rhombohedral Y4Pd2Ag [R-3m, #166] / PBEsol / elastic stiffness coefficient c33: 97.85 GPa / elastic stiffness coefficient c44: 32.37 GPa / Hill-averaged Poisson ratio: 0.366 / longitudinal wave velocity of the polycrystalline aggregate: 3.919 km/s / speed of sound (shear waves, polycrystal): 1.803 km/s / elastic Debye temperature θ_D: 210.2 K
rhombohedral BaTiO3 [R3m], Co substituting for Ti, 1 in 9 / HISS (remark: doubtful) / calculated largest gap near E_F: 2.572 eV; vs expt.: undoped BaTiO3 (perovskite, P4mm): band gap = 3.3 eV (approximate)
triclinic Ag6AuF12 [P-1, #2] / r2SCAN / E_hull: 38 meV atom⁻¹ / cohesive energy of the solid: 2.89 eV/atom / crystal density: 6.15 g cm⁻³ / heat of formation with spin-orbit effects included: -1.253 eV/atom
HfZrO4 [Pc, #7], complex formed by lanthanum on the hafnium site and strontium on the hafnium site, an ordered alloy / HSE06 / metastable (3-/2-) defect level above the top of the valence band: 1.21 eV / metastable (3-/2-) defect level below the bottom of the conduction band: 4.37 eV
MgCrN2 [P63/mmc] / r2SCAN / electron effective mass in the ab plane: 1.3 m0 / conduction-band effective mass along c: 34 m0
orthorhombic Hf3Rh2PdGaAl2(010) surface [Amm2, #38], 18.6 Å film / TASK / D(E) averaged from about 0.2 eV below to about 0.2 eV above E_F: 0.465 states/eV per atom
triclinic Ba8Fe8O21 [P1, #1] / r2SCAN+U / net spin moment: 0.0 μB/atom
MgSc2S4 [Fd-3m], S vacancy, in the growth that favours it most / r2SCAN with HSE06 band edges (remark: further charges may be stable) / formation energy for E_F in the middle of the band gap: 0.51 eV